Computed values

ICl (space group P21/c)
functional: MACE-MPA-0 (a learned potential that was trained on PBE), at its own relaxed structure and not DFT's
energy of formation: -0.16 eV/atom
experiment: formation enthalpy -8.4 kcal/mol (298 K)

FeCoPd2P2 (space group P-4m2)
functional: r²SCAN
energy of formation: -0.47 eV/atom

Cu2 O4 Ru1 (space group P-1, No. 2)
functional: r²SCAN
energy of formation: -0.90 eV/atom

Al3 Co1 Ru2 (space group P4/mmm, No. 123)
functional: GGA-PBEsol
energy of formation: -0.62 eV/atom

As2 Eu1 Mg2 (space group P-3m1, No. 164)
functional: PET-OMat-S (machine-learned potential)
energy of formation: -0.97 eV/atom

La4 Se5 Sr1 (space group I4/mmm, No. 139)
functional: MS-B86bl
remark: doubtful: it includes the strain energy of another functional's geometry
energy of formation: -2.00 eV/atom

caesium sulphide (space group Fm-3m, No. 225)
functional: MS0
energy of formation: -1.16 eV/atom
experiment: Cs2S (Pnma): formation enthalpy -339 kJ/mol (298 K)

InCr2BS6 (space group P21/m)
functional: r2SCAN+rVV10
energy of formation: -0.73 eV/atom

Fr4 Po1 S1 (space group P4/mmm, No. 123)
functional: r2SCAN+rVV10
energy of formation: -1.08 eV/atom

TiCrC (space group P-62m)
functional: r²SCAN
energy of formation: -0.35 eV/atom

CoS2 (space group Pa-3)
functional: r2SCANh
energy of formation: -0.47 eV/atom
experiment: formation enthalpy -33.5 kcal/mol, or -0.484 eV/atom (298 K)

Au4 Pt1 Y1 (space group F-43m, No. 216)
functional: r2SCAN-L
energy of formation: -0.41 eV/atom

BaNiCo3O8 (space group R-3m)
functional: r²SCAN
energy of formation: -1.55 eV/atom

Mn1 Ta1 (space group Pm-3m, No. 221)
functional: r²SCAN
energy of formation: -0.13 eV/atom

B4 Ba2 Rh5 (space group Fmmm, No. 69)
functional: r²SCAN
energy of formation: -0.54 eV/atom

Ge6 Mn4 Zr1 (space group Fmm2, No. 42)
functional: r²SCAN
energy of formation: -0.04 eV/atom

Ge1 Sm1 Ti1 (space group P4/nmm, No. 129)
functional: r²SCAN
energy of formation: -0.78 eV/atom

Au1 Br2 Cl1 K4 (space group P2/m, No. 10)
functional: LDA
energy of formation: -1.67 eV/atom

N2 O1 Ta1 Y1 (space group Fmm2, No. 42)
functional: HSE06
energy of formation: -1.99 eV/atom

As1 In8 P7 (space group R3m, No. 160)
functional: r2SCAN+D4
remark: doubtful: it includes the strain energy of another functional's geometry
energy of formation: -0.36 eV/atom

Zr3Co4Ge4 (space group Immm)
functional: SOGGA
remark: doubtful: it includes the strain energy of another functional's geometry
energy of formation: -0.75 eV/atom

C1 N3 O2 Zr6 (space group C2/m, No. 12)
functional: r²SCAN
energy of formation: -2.06 eV/atom

Ni4Pt3 (space group Immm)
functional: r²SCAN
energy of formation: -0.11 eV/atom

As2 Co1 Mo1 (space group P63/mmc, No. 194)
functional: r²SCAN
energy of formation: -0.26 eV/atom

N2 Ti3 V1 (space group Imma, No. 74)
functional: mBEEF
remark: doubtful: it includes the strain energy of another functional's geometry
energy of formation: -1.26 eV/atom

Gd2 O5 Sn1 (space group P21/c, No. 14)
functional: r2SCAN+rVV10
energy of formation: -3.10 eV/atom

Pd1 Pt1 S4 (space group Pca21, No. 29)
functional: r²SCAN
energy of formation: -0.19 eV/atom

La2MgHfO6 (space group P21/c)
functional: r²SCAN
energy of formation: -3.63 eV/atom

Ag2 Bi1 Ga1 Te4 (space group I-4, No. 82)
functional: MACE-MPA-0 (machine-learned potential)
energy of formation: -0.19 eV/atom

C1 F2 Ti2 (space group R-3m, No. 166)
functional: r2SCAN+rVV10
energy of formation: -2.44 eV/atom

Ac2 Ho1 Rb3 Te6 (space group C2/m, No. 12)
functional: r2SCAN+rVV10
energy of formation: -1.71 eV/atom

Hg1 O5 Si2 (space group P21/c, No. 14)
functional: r2SCAN0
energy of formation: -2.39 eV/atom